Ti4AuC2S (P-6m2); r²SCAN+D3(BJ); unit cell volume 103.7 Å³; number of formula units Z 1
thallic fluoride (TlF3) (I4/mcm); r2SCAN; unit cell volume 299.0 Å³; number of formula units Z 4
Al2CuAgO4 (P-6m2); LDA+U; unit cell volume (8 atoms) 81.11 Å³; volume per atom 10.14 Å³
AuBrF2 (Pnna); r²SCAN+rVV10; unit cell volume 298.1 Å³; number of atoms in the cell 16; volume per atom 18.63 Å³
SnNi2La2SiC2 (P4mm); r2SCAN; unit cell volume 141.2 Å³; number of atoms in the cell 8
V4MnTi7Zr4 (I4mm); MACE-MPA-0 (machine-learned potential); unit cell volume 550.7 Å³; number of formula units Z 2; volume per atom 17.21 Å³
TlZnSc (P63/mmc); PBE; unit cell volume 125.7 Å³; number of atoms in the cell 6
CrMnF6 (I4/mmm); r2SCAN; unit cell volume 223.4 Å³; number of atoms in the cell 16
gallium monoarsenide (GaAs); PET-MAD-S 1.6 (machine-learned potential); unit cell volume (Z = 4) 182.6 Å³
lithium fluoride (LiF); PBEsol; unit cell volume (Z = 4) 64.12 Å³; volume per atom 8.015 Å³
IrPS (Pca21); HSE06; unit cell volume 179.4 Å³; number of formula units Z 4; volume per atom 14.95 Å³
ReZr10Sb5 (I422); r2SCAN; unit cell volume (32 atoms) 702.1 Å³; volume per atom 21.94 Å³
Mo2VTi2 (R-3m); r2SCAN; unit cell volume (hexagonal axes, Z = 3) 231.4 Å³
zinc tantalate (ZnTa2O6) (R3); r²SCANh; unit cell volume (hexagonal axes, Z = 3) 325.1 Å³
Ti7MgLa10O30 (P3); r2SCAN; unit cell volume (48 atoms) 593.3 Å³
Al6Fe6Ti (Immm); r2SCAN; unit cell volume 348.9 Å³; number of formula units Z 2; volume per atom 13.42 Å³
CoPd2Te2 (Ibam); r2SCAN; unit cell volume 367.0 Å³; number of formula units Z 4
Fe4O8H3 (Pm); r²SCAN+U; unit cell volume 137.2 Å³; number of formula units Z 1; volume per atom 9.150 Å³
As3N5 (C2/c); HSE06; unit cell volume (32 atoms) 485.6 Å³
Hf2P (P-62m); r2SCAN; unit cell volume 159.3 Å³; number of atoms in the cell 9
GeAsSe (Pnna); r²SCAN+rVV10; unit cell volume 617.3 Å³; number of atoms in the cell 24
h-scandium(III) nitride (P63/mmc); r2SCAN; unit cell volume (4 atoms) 54.03 Å³
Ag3CoCu6Al2 (Cm); r2SCAN; unit cell volume 322.8 Å³; number of formula units Z 2
Tl3OI (Pm-3m); r2SCAN; unit cell volume 151.1 Å³; number of atoms in the cell 5